Simulation summary

Calculations on quadruple perovskite Cu3Fe4NdO12 with r²SCAN+U yield a wavenumber of the softest optical phonon of 109 1/cm.